Calculated properties

Q: What does DFT-r2SCAN give for Sc2TeO6 (P4_2/mnm, No. 136)?
A: The magnetic moment is 0.00 μB per atom.

Task: estimate the DFT-r2SCAN result for Ba5In2As (I4/mcm, No. 140).
Answer: magnetic moment 0.04 μB per atom

Task: estimate the r2SCAN+rVV10 result for K2SrPaTe4 (P2/m, No. 10).
Answer: magnetic moment 0.12 μB per atom

Task: estimate the DFT-r2SCAN result for GdNiGe2 (Cmcm).
Answer: magnetic moment 0.00 μB per atom

Task: estimate the DFT-r2SCAN result for Ba7Ru2O12 (P2_1, No. 4).
Answer: magnetic moment 0.00 μB per atom

Q: What does DFT-r2SCAN give for Sm3BiO6 (Ia-3, No. 206) (remark: 4f moments left out)?
A: The magnetic moment is 0.00 μB per atom.

Q: What does r2SCAN+D4 give for NaV2O4 (C2/c, No. 15)?
A: The magnetic moment is 0.43 μB per atom.

Task: estimate the DFT-r2SCAN result for CoRu3 (P6_3/mmc, No. 194).
Answer: magnetic moment 0.00 μB per atom

Q: What does DFT-r2SCAN give for Ti3VIr6 (P21/m)?
A: The magnetic moment is 0.00 μB per atom.

Q: What does DFT-r2SCAN give for RbPuRuO6 (Imma, No. 74)?
A: The magnetic moment is 0.22 μB per atom.

Q: What does DFT-r2SCAN give for La4CuN (Pmmn, No. 59)?
A: The magnetic moment is 0.00 μB per atom.

Q: What does r2SCAN+rVV10 give for RbSbTeSe (R3m, No. 160)?
A: The magnetic moment is 0.00 μB per atom.